DFT results

r²SCAN predicts that Hf3Co8Cu (space group R3m, no. 160) has a shear modulus G of 45 GPa.
r²SCAN gives Pd2Pt (space group P-3m1, no. 164) a shear modulus G of 59.3 GPa, an elastic modulus of 163 GPa, a Poisson's ratio of 0.37, a theoretical density of 15 g/cm³ and an A^U of 1.0.
r²SCAN predicts that Ti5Ru3 (space group P4/mmm, no. 123) has a shear modulus G of 93 GPa and an elastic modulus of 238 GPa.
r²SCAN gives Ag2CdSnTe4 (space group I-4, no. 82) a shear modulus G of 13 GPa and an elastic modulus of 36 GPa.